First-principles data

r2SCAN predicts that BeCo5Mn2 in Amm2 has a magnetic moment of 14.27 μB/formula unit. r2SCAN predicts that Sn3Zn3CdHg4PbO16 in P2 has a magnetic moment of 0.00 μB per formula unit. HSE06 gives Tl2TiF6 in P-3m1 a total spin moment of 0.00 μB per formula unit. r2SCAN gives Pt3Ir6Ti7N3 in Pm-3m a magnetic moment per formula unit of 0.00 μB. r2SCAN gives alpha-LiGaO2 in R-3m a magnetic moment of 0.00 μB per formula unit. r²SCAN+rVV10 predicts that Au4S in P2_1/c has a net magnetic moment per formula unit of 0.00 μB. r2SCAN gives Sn3Cu2PbS8 in R-3m a net magnetic moment of 0.00 μB/formula unit. r2SCAN gives Al4Pt2Li in R-3m a magnetic moment of 0.00 μB/formula unit.